Simulation summary

At the r2SCAN level, Hf6As2S (C2/m) shows a resistivity times mean free path along worst axis of 22.3 ×10⁻¹⁶ Ω m².
According to r2SCAN, Sc6VBi2 (P-62m) has a resistivity times mean free path along worst axis of 84.6 ×10⁻¹⁶ Ω m² and a spin polarisation of current of 23 %.